With r²SCAN, we obtain for LiP [P21/c] (for T = 300 K) a lattice thermal conductivity within one 100 nm grain (a) of 1.5 W/(m K), a lattice thermal conductivity within one 100 nm grain (b) of 2.6 W/(m K) and a lattice thermal conductivity within one 100 nm grain (c) of 1.3 W/(m K).
Calculations on a 2D slab of NbWTe4 (uniaxially strained in-plane by +1%, normal to a shortest lattice vector) with PBEsol yield a density of states within about 0.2 eV of the Fermi level of 0.715 states/eV per atom, an energy relative to the unstrained cell of 0.872 meV/atom and a uniaxial stress, positive in tension of 0.769 N/m.
With r²SCAN, we obtain for Zn2Au2O3 [P-1] a net moment of 0.00 μB per atom.
With r²SCAN, we obtain for Y2Ni4Ge3Si [P-4m2] an energy of formation of -0.75 eV per atom.